Calculated properties

With PBEsol+U, we obtain for As1 Eu1 Na1 S4 in Ama2 a largest longitudinal component of the piezoelectric stress tensor in any direction of 0.44 C/m², a highest longitudinal piezoelectric charge constant d of 15.4 pC/N, a maximum piezoelectric strain constant in shear of 28.9 pC/N, a magnitude of d_h of 0.8 pC/N, a maximum longitudinal piezoelectric voltage coefficient of 147 mV m/N and a maximum thickness-mode electromechanical coupling coefficient k_t² of 3.7 %. Calculations on As1 Cu3 O6 in Cmc21 with r2SCAN and HSE06 yield a largest longitudinal component of the piezoelectric stress tensor in any direction of 0.66 C/m², a highest longitudinal piezoelectric charge constant d of 2.7 pC/N, a maximum piezoelectric strain constant in shear of 3.0 pC/N, a magnitude of d_h of 5.2 pC/N, a maximum longitudinal piezoelectric voltage coefficient of 24.7 mV m/N and a maximum thickness-mode electromechanical coupling coefficient k_t² of 2.2 %. Calculations on Al1 Ba1 La1 O4 in P212121 with DFT-r2SCAN yield a largest longitudinal component of the piezoelectric stress tensor in any direction of 0.08 C/m², a highest longitudinal piezoelectric charge constant d of 0.7 pC/N, a maximum piezoelectric strain constant in shear of 2.0 pC/N, a magnitude of d_h of 0.0 pC/N, a maximum longitudinal piezoelectric voltage coefficient of 3.9 mV m/N and a maximum thickness-mode electromechanical coupling coefficient k_t² of 0.0 %. With r2SCAN+rVV10 and r2SCAN, we obtain for Au2(SeO3)2(SeO4) in Cmc21 a largest longitudinal component of the piezoelectric stress tensor in any direction of 0.36 C/m², a highest longitudinal piezoelectric charge constant d of 16.2 pC/N, a maximum piezoelectric strain constant in shear of 37.3 pC/N, a magnitude of d_h of 7.2 pC/N, a maximum longitudinal piezoelectric voltage coefficient of 268 mV m/N and a maximum thickness-mode electromechanical coupling coefficient k_t² of 6.8 %. Calculations on Ge1 Ni1 S1 in Pca21 with DFT-r2SCAN yield a largest longitudinal component of the piezoelectric stress tensor in any direction of 0.16 C/m², a highest longitudinal piezoelectric charge constant d of 0.8 pC/N, a maximum piezoelectric strain constant in shear of 2.4 pC/N, a magnitude of d_h of 1.1 pC/N, a maximum longitudinal piezoelectric voltage coefficient of 3.1 mV m/N and a maximum thickness-mode electromechanical coupling coefficient k_t² of 0.0 %.